With r²SCAN, from the elastic constants, we obtain for cubic Ba2Si3O6(TeO3)2 (space group P213) a polycrystalline longitudinal sound velocity of 5.41 km/s, a vt (polycrystal) of 3.11 km/s and an elastic Debye temperature of 421 K.